DFT results

When BaBr<sub>6</sub>In<sub>2</sub> (space group R3, no. 146) is calculated with r²SCAN+rVV10 shifted to the HSE06 gap, the onset of direct absorption at 1 per μm is 3.53 eV, the calculated onset above band gap is 0.67 eV, the onset of direct absorption at 10 per μm is 4.00 eV, the direct absorption at 589 nm is 0.00 per μm and the efficiency of an ideal solar cell 0.5 μm thick by direct absorption is 0.8 %.
We ran HSE06 on As on S's site in GaS (space group P-6m2) (site 2i at 2/3 1/3 0.15) and found that its transition level above valence band (0/-1) is 0.55 eV and its transition level below conduction band (0/-1) is 1.85 eV.
We ran r²SCAN+U on F<sub>6</sub>GaMnRb (space group P312, no. 149) and found that its field gradient Vzz (Rb) is -4.00 ×10²¹ V/m², its field gradient's asymmetry (Rb) is 0.00, its quadrupole coupling size (Rb) is 12.9 MHz, its highest NQR line (Rb) is 6.46 MHz, its field gradient Vzz (Mn) is 2.67 ×10²¹ V/m² and its field gradient's asymmetry (Mn) is 0.00.
We ran r²SCAN+rVV10 on GeS<sub>4</sub>Sr<sub>2</sub> (space group Ama2, no. 40) and found that its bulk over shear modulus is 1.91, its longitudinal sound speed is 4.39 km/s, its transverse sound speed is 2.44 km/s, its mean sound speed is 2.72 km/s, its Debye temperature is 275 K and its minimum lattice thermal conductivity is 0.60 W/(m K).
We ran r2SCAN on CoMn<sub>6</sub>Ru (space group Cmmm, no. 65) and found that its largest atomic moment is 3.64 μB, its magnetisation is 0.96 T, its size of the spin polarisation at Fermi level is 3 % and its lead of parallel spins over the best other order is -286 meV per magnetic atom.
In the lab, unstrained ZnGeN2 (Pna21) shows a band gap of 3.3 eV (approximate value). We ran mBJ on orthorhombic ZnGeN2 (space group Pna21) (-1% uniaxial strain along [001]) and found that its calculated band gap is 3.0 eV.
We ran HSE06 on AsAuCa (space group P6<sub>3</sub>/mmc, no. 194) and found that its calculated band gap is 0.0 eV.
We ran r2SCAN on LaSc2Ag (space group P4mm) and found that its elastic constant (C11) is 86.9 GPa, its elastic constant (C12) is 22.9 GPa, its elastic constant (C13) is 46.3 GPa, its elastic constant (C33) is 73.5 GPa, its elastic constant (C44) is 33.0 GPa and its elastic constant (C66) is 34.3 GPa.
When TiSi2C3 (space group I-4m2) is calculated with MACE-MPA-0+D3(BJ) (machine-learned potential), the volume is 11 Å³/atom.
We ran r²SCAN+U on Cu<sub>3</sub>NbO<sub>8</sub>Ta (space group P1, no. 1) and found that its formation energy is -2.0 eV/atom.
When NaNbO3 (space group Pmc21) is calculated with r2SCAN, the nearest neighbours (Nb–O) is 1.88 Å and the nearest neighbours (Na–O) is 2.34 Å.
When a v<sub>Ba</sub> center in Ba<sub>2</sub>F<sub>6</sub>OTi (space group Cc, no. 9) (crystallographic site 4a located at 0, 0.12, 0) is calculated with r²SCAN with HSE06 band edges (remark: further charges may be stable), the unpaired electrons (charge +2) is 0.00, the unpaired electrons (charge +1) is 1, the unpaired electrons (charge -1) is 1 and the unpaired electrons (charge -2) is 0.00.